{"compound": "Ag₂Ga₈Al", "space_group": "C2/m, No. 12", "method": "r2SCAN", "energy above the ground-state hull [meV/atom]": 103, "cohesive energy Ec [eV/atom]": 2.83, "density of states at the Fermi energy [per eV per atom]": 0.30, "unrenormalized Sommerfeld coefficient γ0 [mJ/(mol K²)]": 7.8, "theoretical density [g/cm^3]": 6.36}